DFT-r2SCAN run on YCmZr₂O₇ (Imma) finished: electron band mass = 0.72 m0
DFT-r2SCAN run on orthorhombic Li₂O₅Te₂ finished: Te 5s orbital occupancy per atom = 1.3, tellurium 5s band centre (filled states only, valence band top at zero) = -8.21 eV, Te 5p orbital occupancy per atom = 2.0, tellurium 5p band centre (filled states only, valence band top at zero) = -4.19 eV, O 2p orbital occupancy per atom = 5.1, oxygen 2p band centre (filled states only, valence band top at zero) = -2.57 eV
r2SCAN+rVV10 run on Br₆Cs₂GePb (Fm3̄m) finished: electron band mass = 0.24 m0
DFT-r2SCAN run on Ge₃Mo₅ (I4/mcm) finished: L* = 80, CIELAB a* = -1, b* = -1, metric chroma C*ab = 1
DFT-HSE06 run on Ag₂F₄O₂Ru (C2/m), -3% biaxial strain in the (010) plane finished: calculated electronic band gap = 1.99 eV
DFT-r2SCAN run on AlSc₂Zr (I4/mmm) finished: modulus of the zirconium nuclear quadrupole coupling e²Qq/h = 1.94 MHz, highest nuclear quadrupole resonance frequency of zirconium = 0.583 MHz, electric field gradient Vzz at Al = 1.48 ×10²¹ V/m², EFG asymmetry parameter η at the Al site = 0.00, modulus of the aluminum nuclear quadrupole coupling e²Qq/h = 5.24 MHz, highest nuclear quadrupole resonance frequency of aluminum = 1.57 MHz
DFT-r2SCAN run on AsPRh (P2₁/c) finished: C44 = 93.9 GPa, C55 = 83.5 GPa, C66 = 110 GPa, C15 = 13.5 GPa, C25 = -14.5 GPa, C35 = -43.6 GPa
the study of a defect (r2SCAN, against HSE06's band edges, with one trapped carrier's self-interaction removed) run on O₅Pb₃Ti (P2₁), Li incorporated on the Pb sublattice (LiPb) finished: defect formation energy at mid-gap under the most favorable growth conditions = 0.43 eV